Computed values

When Li3CrU3S8 (R-3m) is calculated with DFT (r2SCAN), the volume of the conventional unit cell (hexagonal axes, Z = 3) is 963.5 Å³ and the volume per atom is 21.41 Å³.
When KHI₂ (No. 140) is calculated with hybrid DFT (HSE06), the unit-cell volume is 578.0 Å³ and the number of formula units Z is 4.